Calculated properties

compound & symmetry & case & functional & remark & result \\
\hline
Na₂Sr(CO₃)₂ & No. 148 & - & r2SCAN shifted to the HSE06 gap & - & refractive index extrapolated to infinite wavelength 1.55; optical dielectric constant 2.41; n(589 nm) 1.56; optical birefringence (λ → ∞) 0.129; birefringence value (Δn) at λ = 589 nm 0.135; V-number 65 \\
Mn2(HPO3)F2 & Pnma & - & r2SCAN+U & - & net magnetic moment μ 0.00 μB per atom \\
Cs₂CrCl₅ & No. 123 & - & r2SCAN+U+rVV10 & - & ΔE_f -1.90 eV per atom \\
BaCaTaN₃ & No. 63 & - & r²SCAN & - & slope of E_g versus pressure 6.6 meV/GPa; calculated band gap volume deformation potential -0.76 eV; calculated a_V (lowest direct gap) 0.66 eV; inverse volume compressibility 114 GPa \\
YScS2 & R-3m & - & r²SCAN & - & shear modulus 52.7 GPa; Young's modulus E 135 GPa; Poisson ratio (ν) 0.28; mass density 4.24 g/cm3; inverse volume compressibility 102 GPa; elastic anisotropy (universal index) 2.0 \\
βII-lithium zinc orthosilicate & - & - & r²SCAN & signs depend on the cell's orientation & piezoelectric stress coefficient e15 0.31 C/m2; piezoelectric stress coefficient e24 0.29 C/m2; piezoelectric stress coefficient e31 0.46 C/m2; piezoelectric stress coefficient e32 0.46 C/m2; piezoelectric stress coefficient e33 -0.84 C/m2 \\
Ag₂CdSiTe₃Se & No. 8 & - & r2SCAN+rVV10 & - & valence-band hole effective mass at an angle of 9° to a 0.26 m_0; m_h* along b 1.4 m_0; hole effective mass at 9 degrees from the direction perpendicular to the ab plane 1.6 m_0 \\
CuMgSnS₄ & No. 74 & - & r²SCAN & - & ΔE_f -0.69 eV per atom \\
MgMn(CO₃)₂ & No. 148 & at 600 K & r2SCAN+U & - & 50% thermal conductivity accumulation frequency 107 cm⁻¹; 90% thermal conductivity accumulation frequency 260 cm⁻¹ \\
Ba₂U(SH)S₄ & No. 36 & - & r2SCAN+rVV10 shifted to the HSE06 gap & - & calculated absorption threshold measured from the band-gap energy 0.40 eV; lowest photon energy with direct absorption coefficient α_dir ≥ 10 μm⁻¹ 3.41 eV; α_direct at λ = 589 nm 0.00 per μm; ideal solar conversion efficiency of a 0.5 micron thick PV cell without phonon-assisted absorption 7.3 % \\
Ru₃RhCo₃ & No. 160 & (112̄0) slab, 3.9 Å film & GGA-PBEsol & - & electron work function 4.51 eV \\
NbAuAl & No. 194 & neutral vacant Nb site (VNb), 36-atom cell, from the pure elements & MACE-MPA-0 (machine-learned potential) & - & defect formation energy 0.86 eV \\